Calculated properties

SrNi$_{2}$Cu (R$\bar{3}$m, No. 166)
functional: r2SCAN
absorption cross section per unit volume of a small sphere in water from 400 to 700 nm: 20 μm²/μm³
absorption cross section per unit volume of a small sphere in water from 700 to 1350 nm: 6.2 μm²/μm³